First-principles data

C on O's site next to Sc on Zr's site in monoclinic ZrO2 (P21/c) was studied in DFT-HSE06 (remark: C_O–Sc_Zr(+3) has rearranged away from the named sites), where its (+5/+3) defect level above the top of the valence band equals 2.51 eV, its (+5/+3) defect level below the bottom of the conduction band equals 2.70 eV, its (+3/+1) defect level above the top of the valence band equals 3.19 eV and its (+3/+1) defect level below the bottom of the conduction band equals 2.02 eV.

Within r²SCAN+rVV10 with HSE06 band edges, F_Se in monoclinic HfTl₂Se₃ (#11) (2e site (0.13, 0.25, 0.69)) is found to have a (+1/0) defect level above the top of the valence band of 1.01 eV and a (+1/0) defect level below the bottom of the conduction band of 0.01 eV.

Sn on Bi's site in BiCuO2 (P21/m) was studied in DFT-HSE06, where its (+1/0) defect level above the top of the valence band equals 1.22 eV, its (+1/0) defect level below the bottom of the conduction band equals 0.61 eV, its (0/−1) defect level above the top of the valence band equals 1.27 eV and its (0/−1) defect level below the bottom of the conduction band equals 0.56 eV.

S on O's site in amorphous GeO2 (mean over sites) was studied in DFT-r2SCAN (remark: the same calculation in HSE06 failed its lab check; a learned potential made the glass), where its (+2/+1) defect level above the top of the valence band equals 1.18 eV, its (+1/0) defect level above the top of the valence band equals 0.40 eV, its (0/−1) defect level above the top of the valence band equals 4.76 eV and its (+2/0) defect level above the top of the valence band equals 0.79 eV.